Computed values

crystal	symmetry	functional	result
monoclinic ordered ZnTe₀.₅S₀.₅	Cm	r²SCAN	constant-volume heat capacity at 50 K 16.2 J/(mol K); constant-volume heat capacity at 100 K 31.8 J/(mol K); constant-volume heat capacity at 200 K 43.6 J/(mol K); constant-volume heat capacity at 298 K 46.8 J/(mol K); constant-volume heat capacity at 600 K 49.0 J/(mol K); constant-volume heat capacity at 1000 K 49.6 J/(mol K)
Sc2Co2Al	Immm	r²SCAN	distance to the convex hull 37 meV per atom; cohesion energy 4.59 eV atom⁻¹; DOS at the Fermi level 0.57 per eV per atom; unenhanced Sommerfeld coefficient γ 6.80 mJ/(mol K²); theoretical density 4.91 g/cc